Ir2Pd3 in No. 71
functional: MACE-MPA-0 (machine-learned potential)
unit cell volume (Z = 2): 148.0 Å³
volume per atom: 14.80 Å³

Tl2HfCl4IBr in No. 8
functional: DFT (r2SCAN)
conventional cell volume: 569.7 Å³
number of atoms in the cell: 18
volume per atom: 31.65 Å³

Ba2CaLaSb2 in No. 115
functional: DFT (PBEsol)
volume of the unit cell (Z = 1): 218.9 Å³

potassium disulfide (K2S2) in No. 189
functional: r2SCAN+rVV10
cell volume V: 357.2 Å³
number of formula units Z: 3

bcc lithium
functional: AM05
unit cell volume: 40.94 Å³
number of atoms in the cell: 2

NiAs-type lanthanum monoiodide
functional: DFT (PBEsol)
volume of the conventional unit cell: 125.2 Å³
number of atoms in the cell: 4

CsGdRu4Si4 in No. 123
functional: DFT (r2SCAN)
unit cell volume (10 atoms): 208.5 Å³

Np3Ru2Hg in No. 123
functional: DFT (PBE)
cell volume: 252.6 Å³
number of atoms in the cell: 12

CoCu2 in No. 139
functional: DFT (PBEsol)
unit cell volume (Z = 2): 66.68 Å³

indium monotelluride (InTe) in No. 225
functional: PET-OMAD-S (machine-learned potential)
volume of the conventional unit cell: 232.3 Å³
number of atoms in the cell: 8

Sc3Ir2Cd3 in No. 189
functional: DFT-LDA
cell volume: 145.7 Å³
number of atoms in the cell: 8

Ni3Si in Pm-3m
functional: PET-OMAD-S (machine-learned potential)
cell volume: 41.49 Å³
number of formula units Z: 1

dizirconium carbide (Zr2C) in No. 164
functional: DFT (PBEsol)
unit cell volume (Z = 1): 50.70 Å³

copper (Cu) in No. 225
functional: DFT-LDA
cell volume V (4 atoms): 43.57 Å³
volume per atom: 10.89 Å³

Zr4GeAlC2 in No. 187
functional: DFT (PBE)
volume of the unit cell (Z = 1): 136.3 Å³

antiperovskite Ti3AlC
functional: DFT-LDA
volume of the conventional unit cell: 69.23 Å³
number of formula units Z: 1

La2MgSn8 in P4/mmm
functional: DFT (r2SCAN)
conventional cell volume (11 atoms): 305.4 Å³
volume per atom: 27.76 Å³

ordered Mg0.25Zn0.75SiN2 in No. 166
functional: DFT (PBE)
unit cell volume (hexagonal axes, 48 atoms): 419.9 Å³

W5RuN6 in No. 187
functional: DFT (PBEsol)
unit-cell volume: 121.0 Å³
number of formula units Z: 1
volume per atom: 10.08 Å³

Y2OsPt3Si4 in No. 115
functional: SevenNet-l3i5 (machine-learned potential)
volume of the unit cell: 172.1 Å³
number of atoms in the cell: 10

Sn2NbSiS6 in No. 166
functional: r2SCAN+rVV10
volume of the conventional unit cell (hexagonal axes): 673.8 Å³
number of atoms in the cell: 30

ZnCd3S3Se in No. 8
functional: Stillinger-Weber (force field)
cell volume V: 387.7 Å³
number of formula units Z: 2
volume per atom: 24.23 Å³

BaSrCaWO6 in No. 216
functional: DFT (PBEsol)
conventional cell volume: 573.7 Å³
number of atoms in the cell: 40

fcc titanium
functional: EAM (force field)
cell volume V: 71.69 Å³
number of atoms in the cell: 4

Mn4Rh3Pd2Hg3 in No. 47
functional: DFT (r2SCAN)
unit-cell volume (Z = 1): 198.2 Å³

Al7P4Sb3 in No. 146
functional: PET-OMat-S (machine-learned potential)
volume of the conventional unit cell (hexagonal axes, 42 atoms): 1023 Å³
volume per atom: 24.37 Å³

La5AuGe3 in No. 189
functional: DFT (r2SCAN)
volume of the unit cell (Z = 2): 512.3 Å³

Ti5OsNb18O36 in No. 143
functional: r2SCAN+U
unit cell volume: 787.8 Å³
number of atoms in the cell: 60

full-Heusler Co2ZrGa in No. 225
functional: DFT (PBEsol)
volume of the unit cell (Z = 4): 213.5 Å³
volume per atom: 13.35 Å³

MoCu3Te4 in No. 215
functional: hybrid DFT (HSE06)
cell volume V: 211.7 Å³
number of formula units Z: 1

CsRbSiH6 in No. 216
functional: DFT (r2SCAN)
unit-cell volume (Z = 4): 580.7 Å³

InGa2N2As in No. 44
functional: DFT (PBEsol)
cell volume (Z = 2): 190.9 Å³